DFT results

At the r²SCAN level, ScHfFeCo in P4mm shows a magnetic moment at the Sc site of -0.06 μB, a magnetic moment at the Hf site of -0.04 μB, a magnetic moment at the Fe site of -0.60 μB and a magnetic moment at the Co site of 1.12 μB.
According to HSE06, MgB12H9 in C2/m has a theoretical E_gap of 5.41 eV.
At the PBEsol level, BaTaCoO6 in P312 (same cell size and shape as BaTaRhO6) shows an average distance from each atom to its closest neighbor of 1.985 Å and an average nearest-neighbor distance at the 6-coordinate Co site of 1.876 Å.
According to PBEsol, Gd5In in P4/mmm has a transverse elastic wave velocity in the polycrystal of 1.624 km/s and a Debye temperature from elastic constants of 174.4 K.
According to r²SCAN, amorphous Zr5TaN4 (remark: a learned potential made the glass; some cells are partly ordered) has a mass density ρ_m of 7.60 g/cm³.
At the r²SCAN+U+rVV10 level, Cs2LiVI6 in C2/m shows a volume per atom of 38.5 Å³/atom.
According to r²SCAN with HSE06 band edges, a Pr substitutional on In in InMg2PN4 in Pmn2_1 has a number of unpaired spins in the +1 charge state (4f electrons not counted) of 1 and a number of unpaired spins in the 0 charge state (4f electrons not counted) of 0.00.
According to r²SCAN, Na2OsF7 in Fd-3m has a site magnetic moment (max.) of 1.40 μB, a net magnetization of 0.00 T and an energy of the lowest non-ferromagnetic order relative to the ferromagnetic state of -6.5 meV per magnetic atom.
At the PBEsol+D3(BJ) level, antiperovskite Sr3PbO in Pm-3m (+2% equibiaxial strain in (110)) shows an E_strain of 7.316 meV atom⁻¹ and a mean biaxial stress (tension positive) of 2.225 GPa.
According to r²SCAN, Ca2AuAl in P2_1/m has an average Bader charge of Ca of 1.36 e, an average Bader charge of Au of -2.40 e and an average Bader charge of Al of -0.31 e.
According to r²SCAN, Ir2HfSn in P6_3/mmc has a ħω_p of 4.45 eV, a √⟨v_F²⟩ of 4.67 ×10⁵ m/s, a ρ_0λ product of 13.0 ×10⁻¹⁶ Ω m², a min. plasma freq. of 3.61 eV, a largest principal plasma frequency of 4.81 eV and a figure of merit ρλ along the optimal transport axis of 11.6 ×10⁻¹⁶ Ω m².
At the r²SCAN+U+rVV10 level, NiAl2S4 in P-3m1 shows a bulk elastic modulus of 45 GPa.
According to r²SCAN, BaNb2F12 in P1 has an E_above_hull of 26 meV atom⁻¹, a crystal binding energy relative to isolated atoms of 5.26 eV per atom and a crystallographic density D_x of 3.70 g/cm³.
At the r²SCAN level, ScAu4Zn6 in P-6m2 shows an unscreened free-electron (Drude) plasma energy of 5.64 eV, a minimum unscreened plasma energy over polarizations of 5.32 eV, an energy of the lowest plasmon mode of 10.42 eV, a localised surface plasmon Q factor (−ε_1/ε_2) for 633 nm light of 0.81, a solar absorptivity of the opaque material of 25 % and a T_lum (film thickness 10 nm) of 19 %.
According to r²SCAN+rVV10, LaRh(010) [Cmcm] on a Pd(110) [Fm-3m] substrate has a work of separation (WoS) of 3.64 J/m^2, a shortest interatomic distance across the interface of 2.73 Å and a contact potential difference Φ(LaRh) − Φ(Pd) of -1.99 eV.
According to HSE06 + SOC, PdSb2S4 in P21/c has a Seebeck coefficient at zero doping and 900 K with 1/τ(E) ∝ DOS(E) of 703 uV/K.
According to MACE-MPA-0+D3(BJ) (machine-learned potential), Ta substituting for As (6-fold site) in As2Se3 in C2/m (1 in 12) has a substitution energy of -1.51 eV.
At the r²SCAN+rVV10 level, C8H15Cl3HgN2 in Cc shows a volume per atom of 10.9 Å³/atom.
According to PBEsol, a neutral Sb interstitial in La10In3Sb3 in P-62m (32-atom cell) has a density of electronic states g(E) within roughly 0.4 eV on either side of the Fermi level of 1.115 states/eV per atom.
At the r²SCAN level, Sr2BaAl in P4mm shows a min. optical phonon freq. at Γ (imag. as negative) of 49.59 cm-1.
At the r²SCAN+rVV10 level, La2Si2O7(001) [P2_1/c] on a CdGeAs2(110) [I-42d] substrate shows a shortest interatomic distance across the interface of 1.87 Å.
According to rVV10, MgCdSeS in Pmm2 (-2.25% biaxial strain in the (001) plane) has a min. optical phonon freq. at Γ (imag. as negative) of 26.13 cm-1.
According to DD-RSH-CAM, Sc on Bi's site in Sr2BiScO6 in P21/c has a transition level (0/-2) above E_v of 2.24 eV and a transition level (0/-2) below E_c of 2.77 eV.
At the SOGGA level, RuCo5Cu2 in P-6m2 (remark: doubtful: it includes the strain energy of another functional's geometry) shows a formation energy per atom of 0.15 eV per atom.